First-principles data

LiCeSnBr6 (P-31c) | r2SCAN+U | site-projected magnetic moment of Ce: 1.01 μB
Pb3In4O9 (R32) | GGA-PBEsol | computed band gap: 1.79 eV
SrCoGaO$_{6}$ (P312, #149) | v2-sregTM | computed band gap: 0.00 eV
Ti$_{6}$Zn$_{5}$In (Immm, #71) | r²SCAN | atomic volume: 16.0 Å3/atom
YHfF$_{7}$ (P2$_{1}$, #4), electron carriers | HSE06+SOC | peak thermoelectric power factor per relaxation time at 300 K: 7.9 ×10¹⁰ W/(m K² s) | peak thermoelectric power factor per relaxation time at 600 K: 14 ×10¹⁰ W/(m K² s) | peak thermoelectric power factor per relaxation time at 900 K: 15 ×10¹⁰ W/(m K² s)
Ag3SnTe4 (I-42m) | r2SCAN+rVV10 | computed band gap: 0.00 eV
Ag$_{2}$HgGeS$_{4}$ (Pc, #7) | r²SCAN | maximum polar-mode LO frequency ω$_{LO}$: 392 1/cm
CaRh2CuB (P4/mmm) | r²SCAN | single-crystal elastic constant C11: 302 GPa | single-crystal elastic constant C12: 114 GPa | single-crystal elastic constant C13: 68.6 GPa | single-crystal elastic constant C33: 252 GPa | single-crystal elastic constant C44: 31.6 GPa | single-crystal elastic constant C66: 82.5 GPa